Simulation summary

Q: What does r2SCAN+rVV10 give for the MgAl2O4 (100) [Fd-3m]/TiN (100) [Fm-3m] interface (remark: an idealized interface; this method failed its lab check)?
A: The frozen-ion inverse interfacial capacitance is 1.5 m²/F and the ΔEOT in the optical (ion-clamped) limit is 0.5 Å.

Q: What does DFT-r2SCAN give for orthorhombic LaY2Au6 intermetallic [Immm, orthorhombic]?
A: The formation energy from the elements is -0.8 eV/atom.